First-principles data

Task: estimate the r2SCAN+rVV10 result for Pm2Rb2S6U [No. 12].
Answer: electron effective mass m* 23.00 m_0

Task: estimate the r2SCAN+rVV10 result for PPdTe [No. 60].
Answer: Bader volume averaged over Pd sites 19.7 Å^3, Bader volume averaged over P sites 17.4 Å^3 and Bader volume averaged over Te sites 29.5 Å^3

Task: estimate the r²SCAN result for CaGeO4Zn [No. 63].
Answer: Fröhlich α (electrons) 1.67, electron-polaron binding energy E_b 106 meV, electron polaron effective mass 0.47 m_0, hole polaron coupling constant (Froehlich alpha) 5.37, stabilisation energy of the hole polaron 375 meV and averaged LO-phonon energy E_LO 62 meV

Task: estimate the r2SCAN with HSE06 band edges result for the NiSb/Ga2AsP(001) interface (remark: this method failed a lab check: a barrier's change between two contacts on one III–V crystal; this method failed a lab check: a barrier's change between two nitrides or other such compounds on Si or Ge).
Answer: φ_Bn 1.18 eV and φ_Bp 0.628 eV

Q: What does r2SCAN+U give for La7O21OsTi4 [No. 165]?
A: The stabilisation energy of spiral magnetic order with respect to the lowest-energy collinear order is 2.3 meV per magnetic atom, the magnitude of the spin-spiral wave vector q is 429 ° per nm, the real-space periodicity of the spiral magnetic order is 8 Å and the canting angle from collinear alignment of the spin spiral's closest spins that rotate relative to each other is 60 degrees.

Task: estimate the HSE06 result for NaOH·4H2O [P212121].
Answer: calculated band gap 6.52 eV

Task: estimate the r2SCAN+rVV10 result for C5H9GdN2O8 [No. 20].
Answer: mass per unit volume 2.43 g/cc

Q: What does HSE06 give for a randomly substituted solid solution of Ba2LaRu0.75Bi0.25O6 [No. 2]?
A: The calculated band gap is 2.60 eV.

Task: estimate the r²SCAN result for Al5Hf2Ni3 [No. 36].
Answer: N(E_F) with SOC 0.37 per eV per atom and E_coh (SOC) 4.98 eV/atom

Q: What does r²SCAN give for CdHgMgS3 [No. 156]?
A: The reciprocal of the direction-averaged inverse hole effective mass is 0.314 m_0.

Q: What does r2SCAN+rVV10 give for Gd2GeI2 [No. 164]?
A: The modulus of elasticity in shear is 15.5 GPa, the Young's modulus E is 39.2 GPa, the negative ratio of transverse to axial strain is 0.26, the mass per unit volume is 6.38 g/cc, the bulk modulus is 25.2 GPa and the universal anisotropy is 1.8.

Q: What does r²SCAN give for Mg2Pd3Zn4 [No. 12]?
A: The hyperbolic window width is 0.00 eV and the absorptive part ε_2 of the interband dielectric function averaged from 800 to 2500 nm is 36.

Task: estimate the HSE06 with spin–orbit coupling result for free carriers (electrons) in C2H6N4NaO4P [No. 15].
Answer: absolute Seebeck coefficient S(T = 600 K) at doping level N = 1e+18 cm⁻³ -659 μV K⁻¹, absolute Seebeck coefficient S(T = 600 K) at doping level N = 1e+19 cm⁻³ -461 μV K⁻¹, absolute Seebeck coefficient S(T = 600 K) at doping level N = 1e+20 cm⁻³ -265 μV K⁻¹ and absolute Seebeck coefficient S(T = 600 K) at doping level N = 1e+21 cm⁻³ -87 μV K⁻¹

Q: What does r²SCAN give for B4Cr2VW3 [No. 38]?
A: The density of states at the Fermi energy is 0.44 per eV per atom.

Task: estimate the HSE06 result for the complex formed by tungsten incorporated on the hafnium sublattice and scandium incorporated on the hafnium sublattice (W_Hf–Sc_Hf) in hafnium zirconate [No. 7] (atomically ordered alloy) (remark: shallow levels aren't counted).
Answer: most positive stable charge state 2 e

Task: estimate the r²SCAN result for RhSc6Sn2 [No. 189].
Answer: total spin magnetic moment with spin-orbit coupling 2.78 μB per formula unit